DFT results

Within SevenNet-0+D3(BJ) (machine-learned potential), rhombohedral LiAu₂BiCl₆ in R-3 is found to have a volume of the conventional unit cell (hexagonal axes) of 708.1 Å³ and a number of formula units Z of 3. Within r2SCAN meta-GGA, hexagonal LuAl₃C₃ in P6₃/mmc is found to have a volume of the conventional unit cell of 169.5 Å³, a number of atoms in the cell of 14 and a volume per atom of 12.11 Å³. Within PET-MAD-S 1.6 (machine-learned potential), cubic In₂Ge₂O₇ is found to have a volume of the conventional unit cell (88 atoms) of 922.6 Å³. monoclinic Zr₂SnPtS₈ in C2/c was studied in DFT (PBE), where its volume of the conventional unit cell (48 atoms) equals 1115 Å³.